Computed values

At the GGA-PBE level, CrSnO₃ [R3, #146] (remark: not the ground state) shows a net moment of 0.00 μB/formula unit. According to HSE, Ni₅Ge [C2/m, #12] has a net moment per formula unit of 3.30 μB. According to r²SCAN, KBaMn2O5 [Immm] has a magnetic moment of 0.00 μB/formula unit. According to HSE, ZrTa2O7 [Pa-3] has a total magnetization of 0.00 μB per formula unit. According to r²SCAN, Fe₆Zn [C2/m, #12] has a total magnetic moment of 15.50 μB/formula unit. At the r²SCAN level, VF3 [R-3c] shows a total spin moment of 2.0 μB per formula unit. At the r2SCAN+rVV10 level, BiIn₂Se₄I [Pnma, #62] shows a total spin moment per formula unit of 0.00 μB. According to r2SCAN+rVV10, NbCO₄ [R3̄, #148] has a magnetic moment of 0.00 μB/formula unit. According to r²SCAN, LiGdGe₂₈Te₆Se₂₄ [Pm, #6] (remark: the magnetic order is undecided) has a total magnetic moment of 7.00 μB per formula unit. At the MVS level, V₃Ru₂Fe₂ [R3̄m, #166] (remark: doubtful) shows a net moment of 3.40 μB/formula unit. At the optB86b-vdW level, BaTeO3 [R3c] shows a M_tot per f.u. of 0.00 μB. According to r²SCAN, Er3Ni4Ge4 [Immm] (remark: 4f moments left out) has a magnetic moment of 0.00 μB/formula unit.